trigonal ordered Mg0.5Zn0.5Se [P3m1] by SevenNet-l3i5 (machine-learned potential) → volume of the conventional unit cell (4 atoms) 101.7 Å³
cubic NbTa [Pm-3m] by DFT (PBE) → volume of the conventional unit cell 36.44 Å³, number of formula units Z 1
tetragonal CaNb2O8Ti [I-4m2] by MACE-MPA-0 (machine-learned potential) → volume of the conventional unit cell 324.5 Å³, number of atoms in the cell 24, volume per atom 13.52 Å³
211 MAX phase AlCTi2 by DFT-LDA → volume of the conventional unit cell 107.0 Å³, number of formula units Z 2
trigonal AlAsIn2P2 [P3m1] by MS2 → volume of the conventional unit cell (6 atoms) 147.6 Å³
tetragonal B2BaOsRe [I-4m2] by r2SCAN meta-GGA → volume of the conventional unit cell 187.2 Å³, number of formula units Z 2, volume per atom 18.72 Å³
trigonal CNb2 [P-3m1] by r²SCAN+rVV10 → volume of the conventional unit cell (3 atoms) 42.12 Å³
tetragonal IrPt4 [I4/m] by MACE-MPA-0 (machine-learned potential) → volume of the conventional unit cell 153.5 Å³, number of formula units Z 2, volume per atom 15.35 Å³
monoclinic GeSiTi [C2/c] by PET-MAD-S 1.6 (machine-learned potential) → volume of the conventional unit cell 177.9 Å³, number of formula units Z 4
triclinic Cl2Li [P-1] by r²SCAN+rVV10 → volume of the conventional unit cell 124.5 Å³, number of formula units Z 2
monoclinic Cu2In2STe3 [C2] by DFT (PBE) → volume of the conventional unit cell 456.5 Å³, number of formula units Z 2
B2 SbY by r²SCAN+rVV10 → volume of the conventional unit cell (Z = 1) 54.24 Å³, volume per atom 27.12 Å³
B1 BrK by r²SCAN-L → volume of the conventional unit cell 282.8 Å³, number of atoms in the cell 8
Cd3Hg2S3Te2 [I-4m2] by Stillinger-Weber (force field) → volume of the conventional unit cell 563.6 Å³, number of formula units Z 2, volume per atom 28.18 Å³
rhombohedral Ca3Se4Sn [R-3m] by r²SCAN+rVV10 → volume of the conventional unit cell (hexagonal axes, 24 atoms) 630.5 Å³
rhombohedral LiNb2O6Rb [R3] by MACE-MPA-0+D3(BJ) (machine-learned potential) → volume of the conventional unit cell (hexagonal axes) 482.5 Å³, number of formula units Z 3